According to r2SCAN, IrZnBi [I4/mmm] has a volume of 18.9 Å³ per atom. According to r²SCAN+rVV10, cubic calcium indate (CaIn2O4) [Fd-3m] has a volume of 14.2 Å³ per atom. At the PET-OMat-S (machine-learned potential) level, tetragonal ordered TiCo2Ga0.5Al0.5 [P4/mmm] (P4/mmm-ordered, unlike-pair fraction 67%) shows a volume of 12.4 Å³ per atom. According to r2SCAN, tetragonal Y2Pt4Al3Ge [P-4m2] has a volume of 18.1 Å³ per atom. At the r2SCAN level, triclinic Sr4Hf3SnO12 [P-1] shows a volume of 13.6 Å³ per atom. At the r²SCAN-L level, NbIrCu4 [F-43m] shows a volume of 12.9 Å³ per atom. At the PBEsol level, monoclinic CsAuICl [Cm] shows a volume of 54.7 Å³ per atom. According to r²SCAN+U, triclinic Cu3Cr2O8 [P-1] has a volume of 11.7 Å³ per atom.